At the optB88-vdW level, InGa2BN4 in No. 160 shows a cell volume (hexagonal axes, 24 atoms) of 270.9 Å³.

According to rev-vdW-DF2, PS3F in No. 7 has a unit-cell volume of 226.1 Å³, a number of formula units Z of 2 and a volume per atom of 22.61 Å³.

At the PBEsol level, Al2PSb in R3m shows a volume of the unit cell (hexagonal axes, 24 atoms) of 591.6 Å³.

At the r2SCAN level, MnGeO3 (manganese metagermanate) in No. 221 shows a conventional cell volume of 50.15 Å³, a number of formula units Z of 1 and a volume per atom of 10.03 Å³.

According to PBEsol, SrZn2Ga in R-3m has a cell volume V (hexagonal axes, Z = 3) of 264.9 Å³ and a volume per atom of 22.07 Å³.

At the r2SCAN level, La2Al9 in Cmcm shows a volume of the conventional unit cell of 914.8 Å³ and a number of atoms in the cell of 44.

At the r2SCAN level, Na5PI2 in No. 166 shows a cell volume V (hexagonal axes) of 764.4 Å³ and a number of atoms in the cell of 24.

According to HSEsol, SrNiIn3 in No. 42 has a unit cell volume of 471.7 Å³ and a number of formula units Z of 4.

At the r2SCAN level, Ni2Ru2Ir5 in No. 2 shows a unit cell volume of 119.8 Å³ and a number of atoms in the cell of 9.

At the PBE level, TaSiC2 in No. 186 shows a cell volume V of 99.75 Å³ and a number of atoms in the cell of 8.

According to PET-OMat-S (machine-learned potential), Pb4Sn2S4TeSe in No. 38 has a conventional cell volume of 706.0 Å³ and a number of formula units Z of 2.

At the r2SCAN level, ThAu3N in No. 129 shows a unit cell volume (Z = 2) of 195.9 Å³.

At the r2SCAN+rVV10 level, MnCu2BeAs in No. 129 shows a unit cell volume (Z = 2) of 124.9 Å³.

At the LDA level, Mo4IrRhCo2 in No. 123 shows a cell volume V of 106.2 Å³ and a number of formula units Z of 1.

According to r2SCAN+rVV10, Cs2Hg3Ge2S8 in No. 2 has a unit-cell volume (15 atoms) of 416.4 Å³ and a volume per atom of 27.76 Å³.

According to r2SCAN+rVV10, Ge3S2Se4 in P3m1 has a unit cell volume (9 atoms) of 197.1 Å³ and a volume per atom of 21.90 Å³.